r²SCAN predicts that monoclinic Ni$_3$Cu$_2$Zn$_2$ (#12) has a reflectivity (450 nm) of 56 %, a reflectivity (550 nm) of 61 %, a reflectivity (633 nm) of 64 % and a reflectivity (650 nm) of 64 %.
r2SCAN+D3(BJ) gives In3GaTe2Se2 (R3m) (+1.5% shear strain between [1-100] and [11-20]) a nearest-neighbor distance averaged over all atoms of 2.692 Å, a shortest Se–X distance (X in the first shell) of 2.562 Å and a maximum distance from Se to its first-shell neighbors of 2.666 Å.